Simulation summary

According to r²SCAN+rVV10, C9H7N7 in Pc has a mean Bader charge on carbon atoms of 0.38 e, a mean Bader charge on hydrogen atoms of 0.19 e and a mean Bader charge on nitrogen atoms of -0.68 e.

At the r2SCAN level, YNbAsO in P4/nmm shows a mean Bader charge on yttrium atoms of 2.13 e, a mean Bader charge on niobium atoms of 0.72 e, a mean Bader charge on arsenic atoms of -1.43 e and a mean Bader charge on oxygen atoms of -1.42 e.

At the r2SCAN level, Zr3CoZn in C2/m shows a mean Bader charge on zirconium atoms of 1.03 e, a mean Bader charge on cobalt atoms of -1.83 e and a mean Bader charge on zinc atoms of -1.26 e.

According to r2SCAN, Sr5Si2P in I4/mcm has a mean Bader charge on strontium atoms of 1.26 e, a mean Bader charge on silicon atoms of -1.89 e and a mean Bader charge on phosphorus atoms of -2.17 e.

At the r2SCAN level, SrAu2In6 in P4/mmm shows a mean Bader charge on strontium atoms of 1.48 e, a mean Bader charge on gold atoms of -1.01 e and a mean Bader charge on indium atoms of 0.09 e.

At the r2SCAN level, TaGa3 in I4/mmm shows a mean Bader charge on tantalum atoms of 0.68 e and a mean Bader charge on gallium atoms of -0.23 e.

At the r2SCAN level, DyFe4Al8 in I4/mmm shows a mean Bader charge on dysprosium atoms of 1.42 e, a mean Bader charge on iron atoms of -1.93 e and a mean Bader charge on aluminum atoms of 0.79 e.

At the r2SCAN level, FrSF5 in Pnma shows a mean Bader charge on francium atoms of 0.97 e, a mean Bader charge on sulfur atoms of 2.38 e and a mean Bader charge on fluorine atoms of -0.67 e.

According to r2SCAN, Rb5Tc2O6 in C2/c has a mean Bader charge on rubidium atoms of 0.84 e, a mean Bader charge on technetium atoms of 1.44 e and a mean Bader charge on oxygen atoms of -1.18 e.

At the r2SCAN level, Sr2Pd5Sb3 in Ibam shows a mean Bader charge on strontium atoms of 1.44 e, a mean Bader charge on palladium atoms of -0.59 e and a mean Bader charge on antimony atoms of 0.02 e.

According to r2SCAN, Ag2Au3Al2 in C2/m has a mean Bader charge on silver atoms of -0.11 e, a mean Bader charge on gold atoms of -1.10 e and a mean Bader charge on aluminum atoms of 1.75 e.

At the r2SCAN level, Sr4PdGa in C2/c shows a mean Bader charge on strontium atoms of 1.12 e, a mean Bader charge on palladium atoms of -1.93 e and a mean Bader charge on gallium atoms of -2.55 e.

According to r2SCAN, Mg5Ag in P-62m has a mean Bader charge on magnesium atoms of 1.18 e and a mean Bader charge on silver atoms of -3.59 e.

According to r2SCAN, PtBe in Pm-3m has a mean Bader charge on platinum atoms of -1.64 e and a mean Bader charge on beryllium atoms of 1.64 e.

According to r2SCAN, Mg2Cu3Al2 in R-3m has a mean Bader charge on magnesium atoms of 1.49 e, a mean Bader charge on copper atoms of -1.82 e and a mean Bader charge on aluminum atoms of 1.24 e.

At the r2SCAN level, TcSi in P213 shows a mean Bader charge on technetium atoms of -0.30 e and a mean Bader charge on silicon atoms of 0.30 e.

According to r2SCAN, WRhPt4 in Pmmm has a mean Bader charge on tungsten atoms of 1.23 e, a mean Bader charge on rhodium atoms of 0.23 e and a mean Bader charge on platinum atoms of -0.37 e.

At the r2SCAN level, Nb5SnB2 in I4/mcm shows a mean Bader charge on niobium atoms of 0.82 e, a mean Bader charge on tin atoms of -1.32 e and a mean Bader charge on boron atoms of -1.39 e.

At the r²SCAN+rVV10 level, Ag2PbCl4 in C2/m shows a mean Bader charge on silver atoms of 0.58 e, a mean Bader charge on lead atoms of 1.34 e and a mean Bader charge on chlorine atoms of -0.63 e.

At the r2SCAN level, La2Sc3Sn4 in P2_1/c shows a mean Bader charge on lanthanum atoms of 1.37 e, a mean Bader charge on scandium atoms of 1.45 e and a mean Bader charge on tin atoms of -1.77 e.

At the r²SCAN+rVV10 level, Sn2AsSe in I4_1/amd shows a mean Bader charge on tin atoms of 0.82 e, a mean Bader charge on arsenic atoms of -0.76 e and a mean Bader charge on selenium atoms of -0.88 e.

According to r2SCAN, Co5NiAl6 in Cmmm has a mean Bader charge on cobalt atoms of -2.02 e, a mean Bader charge on nickel atoms of -1.83 e and a mean Bader charge on aluminum atoms of 1.99 e.

At the r²SCAN+rVV10 level, KIn2GaBr4 in P2/m shows a mean Bader charge on potassium atoms of 0.83 e, a mean Bader charge on indium atoms of 0.72 e, a mean Bader charge on gallium atoms of 0.66 e and a mean Bader charge on bromine atoms of -0.73 e.

At the r2SCAN level, Sc6Sn2CN in P4/mmm shows a mean Bader charge on scandium atoms of 1.49 e, a mean Bader charge on tin atoms of -2.24 e, a mean Bader charge on carbon atoms of -2.38 e and a mean Bader charge on nitrogen atoms of -2.08 e.